First-principles data

DFT-PBEsol predicts that Li2CaSnS4 (I-42m, No. 121) has a unit cell volume (16 atoms) of 328.8 Å³.

hybrid DFT (HSE06) predicts that CsPdO6Cl (P312, No. 149) has a unit cell volume (Z = 1) of 137.0 Å³.

hybrid DFT (HSE06) predicts that Lu2SiSe (R-3m, No. 166) has a unit cell volume (hexagonal axes, Z = 3) of 280.6 Å³.

DFT (r2SCAN) predicts that LuMn2Si2 (I4/mmm, No. 139) has a unit cell volume (10 atoms) of 151.8 Å³.

DFT-PBEsol predicts that GaAlBAs2P (P2_1, No. 4) (remark: doubtful: it relaxed to a cell whose proportions differ from the given one's by over 8%) has a unit cell volume of 223.7 Å³, a number of atoms in the cell of 12 and a volume per atom of 18.64 Å³.

DFT-PBEsol predicts that Nb3VAu2 (C2/m, No. 12) has a unit cell volume (24 atoms) of 395.0 Å³.

PW91 predicts that InGa5P3Sb2As (Pm, No. 6) has a unit cell volume of 302.0 Å³, a number of formula units Z of 1 and a volume per atom of 25.17 Å³.

DFT (r2SCAN) gives Ni7Sn8 (P2/m, No. 10) a unit cell volume of 255.5 Å³ and a number of atoms in the cell of 15.

r²SCANh predicts that KLaAlF7 (P21) has a unit cell volume of 274.4 Å³ and a number of atoms in the cell of 20.

DFT-PBEsol predicts that Nb2Ru3Al (P4/mmm, No. 123) has a unit cell volume of 88.38 Å³ and a number of formula units Z of 1.

DFT (r2SCAN) gives Hf2FeSb (P2_1/m, No. 11) a unit cell volume (Z = 2) of 157.5 Å³.

B3LYP predicts that europium difluoride (Fm-3m, No. 225) has a unit cell volume (12 atoms) of 205.3 Å³.

rigid-ion Morse (force field) gives Sr2ZrTiO6 (P4/mcc, No. 124) a unit cell volume of 263.0 Å³ and a number of formula units Z of 2.

DFT (r2SCAN) predicts that HfAuGa (P-6m2, No. 187) has a unit cell volume (Z = 2) of 108.4 Å³.

MS1 gives Y3PS2 (Immm, No. 71) a unit cell volume of 262.3 Å³ and a number of atoms in the cell of 12.

WC gives Ti2MoGa (P4/mmm, No. 123) a unit cell volume of 62.09 Å³ and a number of atoms in the cell of 4.